First-principles data

r²SCAN predicts that tetragonal NiSiGe [P4/mmm] has a unit-cell volume (12 atoms) of 170.0 Å³ and a volume per atom of 14.17 Å³.
r²SCAN gives monoclinic Sr2UTiS6 (strontium uranium titanium sulfide) [C2/m] a cell volume V (20 atoms) of 480.8 Å³.
r²SCAN predicts that Ba2Zn2OSe2F2 [I4/mmm] has a volume of the unit cell (Z = 2) of 346.9 Å³ and a volume per atom of 19.27 Å³.
r2SCAN+rVV10 predicts that trigonal La3SbTe2 [P-3m1] has a unit cell volume of 204.6 Å³, a number of formula units Z of 1 and a volume per atom of 34.10 Å³.
r²SCAN gives Ca2Al4Se3S5 [P1] a unit cell volume of 326.7 Å³, a number of atoms in the cell of 14 and a volume per atom of 23.34 Å³.
r2SCAN+rVV10 gives trigonal LiAgTeCl6 [P-31c] a cell volume V (Z = 2) of 427.7 Å³.
r²SCAN gives rhombohedral Cs3K2AuSb2 (cesium potassium gold antimonide) [R-3m] a cell volume V (hexagonal axes) of 995.3 Å³ and a number of formula units Z of 3.
GGA-PBEsol predicts that Ge3Si5 [Cm] has a volume of the conventional unit cell (16 atoms) of 352.1 Å³.
GGA-PBEsol predicts that hexagonal BiSbS4 [P-6m2] has a volume of the conventional unit cell (6 atoms) of 134.6 Å³.
rVV10 gives monoclinic In4S3Te3 [C2/m] a unit-cell volume of 573.9 Å³ and a number of formula units Z of 2.
GGA-PBE predicts that LuYCo8C8 [P-4m2] has a cell volume V of 163.8 Å³ and a number of formula units Z of 1.
r²SCAN predicts that tetragonal Rb2PdGeO4 [P4_2/m] has a volume of the conventional unit cell (Z = 2) of 276.8 Å³ and a volume per atom of 17.30 Å³.
r2SCAN+rVV10+SOC predicts that orthorhombic Nb4TeS [Imma] has a unit cell volume (24 atoms) of 493.8 Å³.
GGA-PBE gives hexagonal intermetallic SrBi [P6_3/mmc] a volume of the unit cell (Z = 2) of 161.4 Å³.
r²SCAN gives monoclinic Li3AlGa2O6 (lithium aluminum gallium oxide) [Cm] a volume of the conventional unit cell (24 atoms) of 251.7 Å³ and a volume per atom of 10.49 Å³.
r²SCAN predicts that cubic intermetallic Ag6ZnGa [Fm-3m] has a unit cell volume of 533.8 Å³ and a number of formula units Z of 4.
HSE predicts that La4CoNi3O10 [P-1] has a unit cell volume of 229.9 Å³ and a number of formula units Z of 1.
BEEF-vdW predicts that orthorhombic antimony selenide bromide [Cmc2_1] has a volume of the conventional unit cell of 401.1 Å³, a number of atoms in the cell of 12 and a volume per atom of 33.43 Å³.
r2SCAN+rVV10 gives monoclinic InICl2 [C2/m] a volume of the conventional unit cell of 491.8 Å³, a number of atoms in the cell of 16 and a volume per atom of 30.74 Å³.
GGA-PBEsol gives tetragonal BaAl2SnO6 (barium aluminum tin oxide) [P4/mmm] a unit cell volume of 106.6 Å³ and a number of atoms in the cell of 10.
PBE+D3(BJ) predicts that orthorhombic NiNb2S5 (nickel niobium sulfide) [Cmcm] has a cell volume (Z = 4) of 598.3 Å³ and a volume per atom of 18.70 Å³.
r2SCAN+rVV10 gives triclinic Bi30MoSbSe40S8 [P1] a unit cell volume (Z = 1) of 2365 Å³.
GGA-PBE gives InAsO4 [Cmmm] a volume of the unit cell (Z = 2) of 138.0 Å³.
DFT-LDA gives defect chalcopyrite cadmium indium telluride a cell volume V of 460.9 Å³ and a number of formula units Z of 2.
r2SCAN+rVV10 gives cubic Mg3CdTe4 (magnesium cadmium telluride) [P-43m] a unit cell volume (8 atoms) of 269.4 Å³.
r2SCAN+rVV10 gives trigonal InZrS2 (indium zirconium sulfide) [P-3m1] a volume of the conventional unit cell (4 atoms) of 90.92 Å³.
BEEF-vdW gives tetragonal intermetallic LaScCu2 [P4/mmm] a unit cell volume (4 atoms) of 83.43 Å³.
r²SCAN gives Mg2RhPd [P4/mmm] a unit cell volume (4 atoms) of 60.44 Å³.
r2SCAN+rVV10 gives rhombohedral RaHgO2 (radium mercury oxide) [R-3m] a cell volume V (hexagonal axes, 12 atoms) of 302.8 Å³.
r2SCAN+rVV10 gives tetragonal intermetallic LiTiBi [P4/nmm] a unit cell volume of 130.5 Å³, a number of atoms in the cell of 6 and a volume per atom of 21.75 Å³.
LAK predicts that rhombohedral CsInI2 (cesium indium iodide) [R-3m] has a volume of the conventional unit cell (hexagonal axes) of 631.0 Å³ and a number of atoms in the cell of 12.
GGA-PBEsol predicts that triclinic HgMg3S2Te2 [P1] has a unit-cell volume of 223.6 Å³, a number of formula units Z of 1 and a volume per atom of 27.96 Å³.